Co$_5$S$_6$ [R-3, rhombohedral] by r²SCAN → largest atomic moment 2.12 μB, magnetisation 0.08 T, size of the spin polarisation at Fermi level 6 %, lead of parallel spins over the best other order -86.4 meV per magnetic atom